First-principles data

Crystal & Space group & System & Theory & Remark & Result \\
\hline
BeCd3SeTe3 & Cm & - & r2SCAN & - & atomic volume 30.2 Å^3/atom \\
Ga12OS11 & P321, trigonal & - & HSE06+D3 & - & total magnetic moment per atom 0.00 μ_B/atom \\
a-SiO2/largely crystalline HfO2 stack with a dipole layer of 50% Ba/50% Mg oxide & - & - & r2SCAN with HSE06's opening & a learned potential made the glass & theoretical energy gap of the slab 4.820 eV \\
MoMnGaC(11-20) slab & P-3m1, trigonal & d_slab = 7.4 Å & r2SCAN+rVV10 & - & total magnetic moment per atom 0.74 μ_B/atom \\